First-principles data

LiRu₂Cl₆ (P3̄1m, no. 162) by r²SCAN -> cell volume V (9 atoms) 181.5 Å³, volume per atom 20.17 Å³
MgNiSi₂O₆ (C2/c, no. 15) by r²SCAN -> cell volume V (Z = 4) 399.2 Å³
Hf₂N₂Po (P6₃/mmc, no. 194) by PBEsol -> cell volume V 166.6 Å³, number of atoms in the cell 10
CaPb2Se3 (Immm) by SevenNet-0 (machine-learned potential) -> cell volume V 347.8 Å³, number of atoms in the cell 12, volume per atom 28.98 Å³
C15 SmRh₂ by PBE+D3 -> cell volume V (24 atoms) 426.2 Å³
shandite-type Ni3Sn2S2 (R-3m) by SevenNet-l3i5 (machine-learned potential) -> cell volume V (hexagonal axes, Z = 3) 354.7 Å³
Tm2GeTe (R-3m) by r2SCAN+rVV10 -> cell volume V (hexagonal axes, Z = 3) 312.2 Å³
HfTiZnIn (P4mm, no. 99) by LDA -> cell volume V 68.79 Å³, number of formula units Z 1